Simulation summary

We ran r2SCAN shifted to the HSE06 gap with spin–orbit coupling on Bi2GaAlO6 (P21/c) and found that its refractive index at long wavelengths is 2.50, its electronic permittivity is 6.23, its refractive index at 589 nm is 2.64, its birefringence at long wavelengths is 0.045, its birefringence at 589 nm is 0.059 and its Abbe number is 13.

When NaCoZrSe3 (P21/m) is calculated with r2SCAN shifted to the HSE06 gap, the refractive index at long wavelengths is 2.97, the electronic permittivity is 8.85, the refractive index at 589 nm is 3.24, the birefringence at long wavelengths is 0.633, the birefringence at 589 nm is 0.684 and the onset of direct absorption at 1 per μm is 1.13 eV.

When MnV(PO4)2(OH)2 (P-1) is calculated with r2SCAN+U shifted to the HSE06 gap, the refractive index at long wavelengths is 2.01, the electronic permittivity is 4.06, the refractive index at 589 nm is 2.11, the birefringence at long wavelengths is 0.125, the birefringence at 589 nm is 0.162 and the Abbe number is 12.

When Pb3MnCl8 (C222) is calculated with r2SCAN+U+rVV10 shifted to the HSE06 gap, the refractive index at long wavelengths is 1.96, the electronic permittivity is 3.84, the refractive index at 589 nm is 2.03, the birefringence at long wavelengths is 0.076, the birefringence at 589 nm is 0.102 and the Abbe number is 17.